First-principles data

Calculations on BH in Fmmm with r2SCAN with the coupling to phonons yield a Sommerfeld coefficient γ in r2SCAN of 0.42 mJ/(mol K²). Calculations on Li3Hg3Nb2O4 in P-3m1 with r2SCAN with the coupling to phonons yield a Sommerfeld coefficient γ in r2SCAN of 2.72 mJ/(mol K²). With r2SCAN with the coupling to phonons, we obtain for Ta3Sn in Pm-3n a Sommerfeld coefficient γ in r2SCAN of 48.09 mJ/(mol K²). Calculations on Sr₂Rh₃Pd in R3̄m, no. 166 with r2SCAN with the coupling to phonons yield a Sommerfeld coefficient γ in r2SCAN of 18.79 mJ/(mol K²). Calculations on LiOs2Be7Si2 in P3m1 with r2SCAN with the coupling to phonons yield a Sommerfeld coefficient γ in r2SCAN of 16.59 mJ/(mol K²). Calculations on HfRhGe in P6̄2m, no. 189 with r2SCAN with the coupling to phonons yield a Sommerfeld coefficient γ in r2SCAN of 6.90 mJ/(mol K²). With r2SCAN with the coupling to phonons, we obtain for ScCu₂Tl in Fm3̄m, no. 225 a Sommerfeld coefficient γ in r2SCAN of 4.08 mJ/(mol K²). With r2SCAN with the coupling to phonons, we obtain for Zr₂Ga₃ in Fdd2, no. 43 a Sommerfeld coefficient γ in r2SCAN of 7.06 mJ/(mol K²). With r2SCAN with the coupling to phonons, we obtain for TbSc₄S₅ in R3̄m, no. 166 a Sommerfeld coefficient γ in r2SCAN of 16.66 mJ/(mol K²). Calculations on Y3Sc6Tl2PbC3 in P4/mmm with r2SCAN with the coupling to phonons yield a Sommerfeld coefficient γ in r2SCAN of 12.51 mJ/(mol K²). With r2SCAN with the coupling to phonons, we obtain for NaLuRhH6 in F-43m a Sommerfeld coefficient γ in r2SCAN of 4.44 mJ/(mol K²). Calculations on MgAl2B4 in Immm with r2SCAN with the coupling to phonons yield a Sommerfeld coefficient γ in r2SCAN of 2.39 mJ/(mol K²). Calculations on ThTc₂Si₂ in I4/mmm, no. 139 with r2SCAN with the coupling to phonons yield a Sommerfeld coefficient γ in r2SCAN of 18.94 mJ/(mol K²). Calculations on Li₅AgSi₂ in P4̄m2, no. 115 with r2SCAN with the coupling to phonons yield a Sommerfeld coefficient γ in r2SCAN of 7.81 mJ/(mol K²). Calculations on Re₃Pd in P6₃/mmc, no. 194 with r2SCAN with the coupling to phonons yield a Sommerfeld coefficient γ in r2SCAN of 3.91 mJ/(mol K²).